With HSE06, we obtain for Co interstitial migration in rutile germanium(IV) oxide (charge state +2, unpaired electrons: 1) (remark: By the program's test, r2SCAN's top is a crossing of two electronic states, and not a smooth saddle; If the spin changes on the way, to 3 unpaired electrons, the barrier in r2SCAN could be as low as 0.66 eV; If the spin changes on the way, to 3 unpaired electrons, the barrier in HSE06 could be as low as 0.41 eV) a migration barrier along [0 0 1] of 1.29 eV.